First-principles data

Task: estimate the MACE-MPA-0+D3(BJ) (machine-learned potential) result for rock-salt ZnO in Fm-3m, #225.
Answer: unit-cell volume (8 atoms) 79.61 Å³ and volume per atom 9.952 Å³

Q: What does GGA-PBEsol give for Mn2GeS4 in I-42m?
A: The unit-cell volume is 287.9 Å³, the number of atoms in the cell is 14 and the volume per atom is 20.57 Å³.

Q: What does GGA-PBEsol give for USiSe in I4/mmm, #139?
A: The unit-cell volume (12 atoms) is 235.4 Å³ and the volume per atom is 19.62 Å³.

Q: What does GGA-PBEsol give for Zr2ZnN in Cmcm?
A: The unit-cell volume (Z = 4) is 243.4 Å³.

Q: What does r2SCAN+rVV10 give for CuPdCl4 in P-1, #2?
A: The unit-cell volume is 132.4 Å³ and the number of formula units Z is 1.

Q: What does r2SCAN+rVV10 give for ordered Ba0.5Ca0.5NiSi in P4mm, #99?
A: The unit-cell volume (6 atoms) is 136.1 Å³ and the volume per atom is 22.68 Å³.

Task: estimate the MACE-MPA-0+D3(BJ) (machine-learned potential) result for W2MoSi6 in C222, #21.
Answer: unit-cell volume 235.9 Å³ and number of formula units Z 2

Task: estimate the GGA-PBE result for zinc-blende ZnTe.
Answer: unit-cell volume 236.1 Å³, number of atoms in the cell 8 and volume per atom 29.51 Å³

Task: estimate the PET-OMAD-S (machine-learned potential) result for rhombohedral Bi in R-3m, #166.
Answer: unit-cell volume (hexagonal axes) 206.4 Å³ and number of atoms in the cell 6

Task: estimate the GGA-PBE result for MgCd2Zn3O6 in P31m, #157.
Answer: unit-cell volume 164.4 Å³ and number of atoms in the cell 12

Task: estimate the r²SCAN result for EuPdF6 in R-3, #148.
Answer: unit-cell volume (hexagonal axes, Z = 3) 375.1 Å³

Task: estimate the HSE result for CuAlSiTe4 in I-4.
Answer: unit-cell volume 417.0 Å³, number of atoms in the cell 14 and volume per atom 29.79 Å³

Task: estimate the GGA-PBEsol result for NbSb2 in Immm, #71.
Answer: unit-cell volume 283.0 Å³ and number of formula units Z 4

Q: What does DFT-LDA give for half-Heusler LiInGe in F-43m?
A: The unit-cell volume (Z = 4) is 239.3 Å³.

Task: estimate the PET-OMAD-S (machine-learned potential) result for MnP-type VS.
Answer: unit-cell volume (Z = 4) 103.3 Å³

Q: What does MACE-MPA-0 (machine-learned potential) give for La2MoSbTe2 in P-4m2, #115?
A: The unit-cell volume is 180.9 Å³, the number of formula units Z is 1 and the volume per atom is 30.15 Å³.

Q: What does GFN1-xTB (tight binding) give for GeSi9 in I-4, #82?
A: The unit-cell volume is 444.5 Å³, the number of formula units Z is 2 and the volume per atom is 22.23 Å³.

Q: What does DFT-LDA give for HfSiC2 in P3m1, #156?
A: The unit-cell volume is 101.7 Å³ and the number of formula units Z is 2.

Q: What does SevenNet-0 (machine-learned potential) give for TaIr3 in R-3m, #166?
A: The unit-cell volume (hexagonal axes, Z = 9) is 546.3 Å³ and the volume per atom is 15.18 Å³.

Task: estimate the r²SCAN result for K3OBr in Pm-3m, #221.
Answer: unit-cell volume 140.4 Å³ and number of atoms in the cell 5

Q: What does r2SCAN+rVV10 give for KNaCa3Co8Ge8 in I4mm, #107?
A: The unit-cell volume is 721.6 Å³ and the number of formula units Z is 2.

Q: What does OFR2 give for D024 TiPd3 in P6_3/mmc, #194?
A: The unit-cell volume (Z = 4) is 232.5 Å³.

Task: estimate the r2SCAN+U result for La4CuFe2O12 in P-1.
Answer: unit-cell volume 230.8 Å³ and number of atoms in the cell 19

Task: estimate the r²SCAN result for CuAg7P4 in P-43m, #215.
Answer: unit-cell volume (12 atoms) 215.1 Å³